Computed values

At the r²SCAN level, Ba3CuAu3 (space group Imm2) shows an imaginary part of the interband dielectric function at 0.5 eV of 35, an imaginary part of the interband dielectric function at 0.75 eV of 21, an imaginary part of the interband dielectric function at 1 eV of 18, an imaginary part of the interband dielectric function at 1.25 eV of 21, an imaginary part of the interband dielectric function at 1.5 eV of 20 and an imaginary part of the interband dielectric function at 2 eV of 11.
According to r2SCAN + spin-orbit coupling, Ba4LaTiNb3O15 (space group P3m1, No. 156) has a spin-splitting energy ΔE (VB) of 0.00 meV, a SOC-induced conduction-band spin splitting of 9 meV and a conduction band spin splitting parameter αc of 0.14 eV Å.
According to r²SCAN, the Y-Mg-Ga compound Y2MgGa9 (space group P4/mmm, No. 123) has an imaginary part of the interband dielectric function at 0.5 eV of 109, an imaginary part of the interband dielectric function at 0.75 eV of 68, an imaginary part of the interband dielectric function at 1 eV of 64, an imaginary part of the interband dielectric function at 1.25 eV of 54, an imaginary part of the interband dielectric function at 1.5 eV of 49 and an imaginary part of the interband dielectric function at 2 eV of 33.
According to r²SCAN, the strontium gold germanide SrAu11Ge (space group C2/m, No. 12) has an imaginary part of the interband dielectric function at 0.5 eV of 109, an imaginary part of the interband dielectric function at 0.75 eV of 71, an imaginary part of the interband dielectric function at 1 eV of 45, an imaginary part of the interband dielectric function at 1.25 eV of 32, an imaginary part of the interband dielectric function at 1.5 eV of 21 and an imaginary part of the interband dielectric function at 2 eV of 13.
At the r²SCAN level, the yttrium palladium antimonide Y2Pd9Sb (space group P4/mmm, No. 123) shows a DOS at EF of 0.17 per eV per atom.
At the r2SCAN+rVV10 level, the strontium iridium antimonide Sr3Ir2Sb3 (space group Cmcm, No. 63) shows a shortest Ir–Sb bond length of 2.63 Å, a shortest Sr–Sb bond length of 3.26 Å and a shortest Sr–Ir bond length of 3.32 Å.
According to r²SCAN, the (110) surface of AgZnGa (space group I4mm) (12.2 Å film) has a near-Fermi-level density of states (DOS, window half-width ≈ 0.2 eV) of 0.280 states/eV per atom.
At the r²SCAN level, the Mo-Ni-Ru compound MoNiRu (space group P21/m, No. 11) shows a CIE 1976 lightness of 84, a CIE 1976 a* coordinate of 1, a colour coordinate b* of -1 and a chroma C* of 2.
According to HSE, the lutetium molybdenum oxide Lu2MoO6 (space group I-42m, No. 121) has a formation energy from the elements of -2.97 eV per atom.
According to GGA-PBEsol, Li2InAsS4 (space group I-42m, No. 121) (remark: without LO-TO splitting) has a highest-frequency Γ mode without LO–TO splitting of 372 cm-1.
According to r²SCAN, GdNi2Sn2 (space group P4/nmm) has a (ρλ)_max (worst transport axis) of 17.6 ×10⁻¹⁶ Ω m².
According to r²SCAN, the rhodium zinc boride Rh2ZnB (space group Cmcm, No. 63) has a shear modulus of elasticity of 91.3 GPa, a Young's modulus of elasticity of 241 GPa, a Poisson ratio of 0.32, a density ρ of 9.90 g/cm3, a bulk modulus B of 223 GPa and an elastic anisotropy (universal index) of 0.40.
According to r2SCAN+rVV10, Y6BiAs2Te3 (space group C2/m, No. 12) has a mean net atomic charge of Y from Bader analysis of 1.71 e, a mean net atomic charge of Bi from Bader analysis of -1.73 e, a mean net atomic charge of As from Bader analysis of -2.07 e and a mean net atomic charge of Te from Bader analysis of -1.46 e.
According to r²SCAN, the thorium silicide Th2Si3 (space group P6/mmm, No. 191) has a formation energy from the elements of -0.66 eV per atom.
According to RPA@r2SCAN, NiSiP2 (space group R3m, No. 160) has a ΔE vs. P-4m2 order of 22.57 meV per atom.
At the HSE level, Hf on La's site next to interstitial O in hexagonal La2O3 (space group P-3m1) shows a metastable (+/0) donor level above the valence band of 2.42 eV, a metastable (+/0) donor level below the conduction band of 2.89 eV, a metastable (0/−) acceptor level above the valence band of 1.40 eV, a metastable (0/−) acceptor level below the conduction band of 3.90 eV, a metastable (−/2−) double acceptor level above the valence band of 5.18 eV and a metastable (−/2−) double acceptor level below the conduction band of 0.13 eV.